Within r²SCAN+U+rVV10, Ba16HgMn7I48 (P-1, no. 2) is found to have a cell volume (Z = 1) of 2881 Å³.